| Formula | Symmetry | Case | Functional | Remark | Result | lab value |
|---|---|---|---|---|---|---|
| Sb₄Se₃S₃ | No. 11 | - | r²SCAN+rVV10 shifted to the HSE06 gap | - | refractive index in the long-wavelength limit 3.54; ion-clamped dielectric constant 12.5; refractive index n (λ = 589 nm) 4.52; optical anisotropy Δn in the long-wavelength limit 0.506; refractive-index anisotropy at 589 nm 1.013; direct absorption onset at α = 1 μm⁻¹ 1.68 eV | - |
| BaSrRu₂Si₂ | No. 99 | - | r²SCAN+rVV10 | - | energy above the ground-state hull 2 meV atom⁻¹; cohesion energy 5.15 eV/atom; calculated density 4.99 g/cm^3 | - |
| Zn2MnAl3S8 | R-3m | at 600 K | r2SCAN | - | cubic anharmonic force as a percentage of the harmonic force at classical thermal displacements 24; percent of heat-carrying phonon scattering due to four-phonon processes 8; coherences' conductivity κ_C as a percentage of total lattice thermal conductivity 12 | - |
| Ca3ZnO | Pm-3m | +2% biaxial strain in the (110) plane | AM05 | - | cell volume per atom 22.3 A^3/atom | - |
| double perovskite Ca₂CoReO₆ | - | - | r²SCAN+U | - | μ_0M 0.20 T | - |
| MgTaPtAu | P4/nmm | - | r2SCAN | - | cell volume per atom 16.7 A^3/atom | - |
| TiNb₆In₂ | No. 12 | - | r2SCAN | - | cell volume per atom 18.7 A^3/atom | - |
| Fe₂Co₃ | No. 12 | - | r2SCAN | - | magnetic moment per atom 2.26 μB per atom | - |
| PbMnSn₂Cl₈ | No. 2 | - | r²SCAN+U+rVV10 shifted to the HSE06 gap | - | refractive index in the long-wavelength limit 2.06; ion-clamped dielectric constant 4.23; refractive index n (λ = 589 nm) 2.14; optical anisotropy Δn in the long-wavelength limit 0.058; refractive-index anisotropy at 589 nm 0.061; Abbe number 17 | - |
| amorphous Ta73Ti19Zr8 oxide | - | - | r²SCAN+rVV10 | a learned potential made the glass | mass density (ρ) 6.874 g/cm^3; Young modulus 93.460 GPa; average cation CN 5.722; average bond length 1.971 angstrom; formation energy per atom -3.111 eV/atom | - |
| α-Al₂O₃ | - | complex formed by substitutional magnesium on the aluminum site and an oxygen vacancy defect | r2SCAN | - | (0/+) CTL above the VBM 3.05 eV; (-/0) CTL above the VBM 3.92 eV | - |
| delta-CsPbI₃ | - | - | r²SCAN shifted to the HSE06 gap with spin–orbit coupling | - | refractive index in the long-wavelength limit 2.26; ion-clamped dielectric constant 5.09; refractive index n (λ = 589 nm) 2.48; optical anisotropy Δn in the long-wavelength limit 0.074; refractive-index anisotropy at 589 nm 0.117; direct absorption onset at α = 1 μm⁻¹ 2.54 eV | CsPbI3 (phase not stated): refractive index 2.46 (at 435 nm) |
| Zr₂Ir₂Au | No. 127 | - | r2SCAN | - | ε_2 at 3 eV excluding the intraband (Drude) term 16; ε_2 at 5 eV excluding the intraband (Drude) term 13 | - |
| (01-12)-oriented ZnSn(BO₃)₂ surface | No. 148 | - | r2SCAN | - | surface energy γ 1.01 J m-2 | - |
| MoMn₃Si₂C₂ | No. 156 | - | r2SCAN | - | cell volume per atom 11.2 A^3/atom | - |
| Ba₂LuSbO₆ | No. 225 | - | r2SCAN | - | rigidity modulus 94.2 GPa; Young modulus 234 GPa; lateral contraction ratio ν 0.24; calculated density 7.57 g/cm^3; bulk modulus of elasticity 149 GPa; elastic anisotropy (universal index) 0.05 | - |